First-principles data

compound & space group & system & theory & remark & result & lab value \\
\hline
monoclinic Ag$_7$Au$_2$Al$_2$ & C2/m & - & DFT (r2SCAN) & - & energy above the hull (EAH) 74 meV/atom; E$_{coh}$ 3.18 eV atom⁻¹; density of states at the Fermi level 0.26 per eV per atom; bare electronic specific heat coefficient γ 6.8 mJ/(mol K²); density 10.52 g/cm^3; spin-orbit-corrected formation energy per atom -0.088 eV atom⁻¹ & - \\
monoclinic SiO$_2$ & C2/m & - & r2SCAN, harmonic, at constant volume & - & C$_v$ (r2SCAN, harmonic, T = 298 K) 41.1 J/(mol K) & SiO2 (α-quartz, P3121): heat capacity = 43.8 J/(mol K) (single crystal, 298 K) \\
Sr6AlIr2O12 & C2/m & - & DFT (r2SCAN) & - & vibrational entropy S$_{vib}$ at T = 50 K 32 J/(mol K); vibrational entropy S$_{vib}$ at T = 100 K 128 J/(mol K); vibrational entropy S$_{vib}$ at T = 200 K 328 J/(mol K); vibrational entropy S$_{vib}$ at T = 298 K 487 J/(mol K); vibrational entropy S$_{vib}$ at T = 600 K 813 J/(mol K); vibrational entropy S$_{vib}$ at T = 1000 K 1071 J/(mol K) & - \\
monoclinic V$_2$Cr$_4$Zn$_3$C$_3$ & C2/c & - & DFT (r2SCAN) & - & energy above the hull (EAH) 116 meV/atom; E$_{coh}$ 4.34 eV atom⁻¹; density of states at the Fermi level 0.53 per eV per atom; bare electronic specific heat coefficient γ 15.0 mJ/(mol K²); density 6.52 g/cm^3 & - \\
tetragonal MgIn$_2$Te$_4$ & I$\bar{4}$ & - & r2SCAN+rVV10 & - & vibrational entropy S$_{vib}$ at T = 50 K 63.0 J/(mol K); vibrational entropy S$_{vib}$ at T = 100 K 137.9 J/(mol K); vibrational entropy S$_{vib}$ at T = 200 K 240.8 J/(mol K); vibrational entropy S$_{vib}$ at T = 298 K 306.6 J/(mol K); vibrational entropy S$_{vib}$ at T = 600 K 426.3 J/(mol K); vibrational entropy S$_{vib}$ at T = 1000 K 515.2 J/(mol K) & - \\
tetragonal Y$_2$ScAl$_2$ & P4/mbm & - & DFT (r2SCAN) & - & energy above the hull (EAH) 25 meV/atom; E$_{coh}$ 4.27 eV atom⁻¹; density of states at the Fermi level 0.80 per eV per atom; bare electronic specific heat coefficient γ 9.45 mJ/(mol K²); density 3.64 g/cm^3 & - \\
tetragonal NbRuCu & I4mm & - & PBEsol+DMFT & - & linear specific heat coefficient γ 6.339 mJ/(mol K²) & - \\
tetragonal VRh$_5$Zn$_2$ & I4/mmm & - & DFT (r2SCAN) & - & energy above the hull (EAH) 33 meV/atom; E$_{coh}$ 4.76 eV atom⁻¹; density of states at the Fermi level 0.54 per eV per atom; bare electronic specific heat coefficient γ 10.16 mJ/(mol K²); density 10.78 g/cm^3 & - \\
MgZr2Pd2 & P4/mbm & - & DFT (r2SCAN) & - & energy above the hull (EAH) 0.0 meV/atom; E$_{coh}$ 4.85 eV atom⁻¹; density of states at the Fermi level 0.57 per eV per atom; bare electronic specific heat coefficient γ 6.75 mJ/(mol K²); density 7.20 g/cm^3 & - \\
rhombohedral Ra$_4$ZrO$_6$ & R$\bar{3}$c & - & r2SCAN, harmonic & - & upper edge divided by lower edge of the lowest-frequency gap in the r2SCAN phonon spectrum (set to 1 without a gap) 1.11; E$_{ZPE}$ (r2SCAN) 39.8 meV/atom; DFT (r2SCAN) vibrational entropy at T = 298 K 358 J/(mol K) & - \\
rhombohedral Rb$_2$NaMnI$_6$ & R$\bar{3}$m & - & r2SCAN+U+rVV10 & - & energy above the hull (EAH) 94 meV/atom; density of states at the Fermi level 0.35 per eV per atom; bare electronic specific heat coefficient γ 8.2 mJ/(mol K²); density 4.19 g/cm^3; spin-orbit-corrected formation energy per atom -1.146 eV atom⁻¹ & - \\
Pd$_5$In$_3$ & - & - & DFT (r2SCAN) & - & excess volume relative to the pure elements -12.8 %; enthalpy of formation from the elements -454.4 kJ/mol; energy above the convex hull of competing phases -10.4 kJ/mol & - \\
orthorhombic Ho$_2$Al$_3$Ge$_4$ & Cmce & - & DFT (r2SCAN) & - & energy above the hull (EAH) 59 meV/atom; density of states at the Fermi level 0.23 per eV per atom; bare electronic specific heat coefficient γ 4.86 mJ/(mol K²); density 6.82 g/cm^3 & - \\
monoclinic NiZn$_{13}$ & C2/m & - & DFT (r2SCAN) & - & energy above the hull (EAH) 9 meV/atom; E$_{coh}$ 1.77 eV atom⁻¹; density of states at the Fermi level 0.19 per eV per atom; bare electronic specific heat coefficient γ 6.3 mJ/(mol K²); density 7.78 g/cm^3 & - \\
monoclinic Mn$_3$P$_4$ & C2/m & - & DFT (r2SCAN) & - & energy above the hull (EAH) 68 meV/atom; E$_{coh}$ 3.76 eV atom⁻¹; density of states at the Fermi level 0.31 per eV per atom; bare electronic specific heat coefficient γ 5.11 mJ/(mol K²); density 5.03 g/cm^3 & - \\
orthogersdorffite (NiAsS) & - & (0 1 0) face, 11.2-Å-thick slab & PBEsol+DMFT & - & linear specific heat coefficient γ 6.111 mJ/(mol K²) & - \\
tetragonal ZrNbSb & I4/mmm & - & PBEsol+DMFT & - & linear specific heat coefficient γ 4.098 mJ/(mol K²) & - \\
orthorhombic BePbPAs & I2$_1$2$_1$2$_1$ & - & DFT (r2SCAN) & - & wavenumber of the lowest-lying optical phonon at the Brillouin zone centre (negative if imaginary) 65.90 cm-1; directionally averaged linear coefficient of thermal expansion (CTE) at room temperature 6.167 ×10⁻⁶ K⁻¹; mode-averaged Grüneisen parameter at room temperature 0.747; Cp (300 K) 86.56 J/(mol K); standard entropy at 298.15 K 115.72 J/(mol K) & - \\
rhombohedral Zr$_2$CrZn$_{16}$ & R3m & - & DFT (r2SCAN) & - & energy above the hull (EAH) 38 meV/atom; E$_{coh}$ 2.18 eV atom⁻¹; density of states at the Fermi level 0.24 per eV per atom; bare electronic specific heat coefficient γ 10.6 mJ/(mol K²); density 7.55 g/cm^3 & - \\
tetragonal YPtCuGa$_2$ & P4/nmm & - & DFT (r2SCAN) & - & energy above the hull (EAH) 38 meV/atom; E$_{coh}$ 4.65 eV atom⁻¹; density of states at the Fermi level 0.56 per eV per atom; bare electronic specific heat coefficient γ 6.60 mJ/(mol K²); density 9.11 g/cm^3; spin-orbit-corrected formation energy per atom -0.769 eV atom⁻¹ & - \\
Zn2AlAsO6 & C2/c & - & DFT (r2SCAN) & - & vibrational entropy S$_{vib}$ at T = 50 K 7 J/(mol K); vibrational entropy S$_{vib}$ at T = 100 K 34 J/(mol K); vibrational entropy S$_{vib}$ at T = 200 K 99 J/(mol K); vibrational entropy S$_{vib}$ at T = 298 K 161 J/(mol K); vibrational entropy S$_{vib}$ at T = 600 K 304 J/(mol K); vibrational entropy S$_{vib}$ at T = 1000 K 424 J/(mol K) & - \\
Zn2Ga3Sn & Cmcm & - & DFT (r2SCAN) & - & energy above the hull (EAH) 126 meV/atom; E$_{coh}$ 2.33 eV atom⁻¹; density of states at the Fermi level 0.34 per eV per atom; bare electronic specific heat coefficient γ 4.86 mJ/(mol K²); density 6.86 g/cm^3; spin-orbit-corrected formation energy per atom 0.127 eV atom⁻¹ & - \\
BaZnF4 & Cmc21 & - & DFT (r2SCAN) & - & C$_V$,m at 50 K 34.8 J/(mol K); C$_V$,m at 100 K 78.0 J/(mol K); C$_V$,m at 200 K 120.0 J/(mol K); C$_V$,m at 298 K 134.4 J/(mol K); C$_V$,m at 600 K 145.2 J/(mol K); C$_V$,m at 1000 K 148.2 J/(mol K) & - \\
tetragonal NiRhTeO$_6$ & P4$_2$nm & - & r2SCAN+U & - & C$_V$,m at 50 K 13.5 J/(mol K); C$_V$,m at 100 K 54.9 J/(mol K); C$_V$,m at 200 K 124.2 J/(mol K); C$_V$,m at 298 K 163.8 J/(mol K); C$_V$,m at 600 K 205.2 J/(mol K); C$_V$,m at 1000 K 216.9 J/(mol K) & - \\
tetragonal Hf$_2$N & I4$_1$/amd & - & DFT (r2SCAN) & - & energy above the hull (EAH) 40 meV/atom; E$_{coh}$ 7.16 eV atom⁻¹; density of states at the Fermi level 0.43 per eV per atom; bare electronic specific heat coefficient γ 3.06 mJ/(mol K²); density 13.21 g/cm^3; spin-orbit-corrected formation energy per atom -1.321 eV atom⁻¹ & - \\
B–C–N–H glass (20 at.% B, 38 at.% C, 18 at.% N and 24 at.% H, density 3.118 g/cm³) & - & - & r2SCAN+rVV10 & a learned potential made the glass; the glass is under strong stress & vibrational entropy at room temperature 0.419 k_B per atom; zero-point energy per atom 211 meV/atom & - \\
monoclinic LiSrSbS$_3$ & P2$_1$/c & - & DFT (r2SCAN) & - & C$_V$,m at 50 K 42.6 J/(mol K); C$_V$,m at 100 K 88.2 J/(mol K); C$_V$,m at 200 K 127.2 J/(mol K); C$_V$,m at 298 K 138.6 J/(mol K); C$_V$,m at 600 K 147.0 J/(mol K); C$_V$,m at 1000 K 148.8 J/(mol K) & - \\
MgAl$_2$O$_4$ spinel & - & - & r2SCAN, quasi-harmonic to first order, at constant pressure, with the electrons' part, if any & - & C$_P$ (r²SCAN, T = 300 K) 116.2 J/(mol K) & heat capacity = 114.3 J/(mol K) (spinel, 296.31 K) \\
monoclinic Sr$_2$Al$_2$O$_5$ & Cc & - & PET-MAD, harmonic, at constant volume, on a structure that the potential relaxed and DFT didn't & - & constant-volume heat capacity C$_V$ at 298 K (MLIP, harmonic approximation) 167.4 J/(mol K) & - \\
Gd2Pd2O5 & P42/m & - & DFT (r2SCAN) & - & vibrational entropy S$_{vib}$ at T = 50 K 16.2 J/(mol K); vibrational entropy S$_{vib}$ at T = 100 K 55.8 J/(mol K); vibrational entropy S$_{vib}$ at T = 200 K 135.9 J/(mol K); vibrational entropy S$_{vib}$ at T = 298 K 201.6 J/(mol K); vibrational entropy S$_{vib}$ at T = 600 K 340.2 J/(mol K); vibrational entropy S$_{vib}$ at T = 1000 K 450.0 J/(mol K) & - \\
rhombohedral NiTe & R$\bar{3}$m & - & PBEsol+DMFT & - & linear specific heat coefficient γ 3.038 mJ/(mol K²) & - \\
tetragonal YNb$_2$Ni$_2$ & I4/mmm & - & PBEsol+DMFT & - & linear specific heat coefficient γ 21.150 mJ/(mol K²) & - \\